Computed values

formula & symmetry & method & cell volume per atom [A^3/atom] \\
\hline
AlSbSe4 & C2/m & r2SCAN+rVV10 & 24.5 \\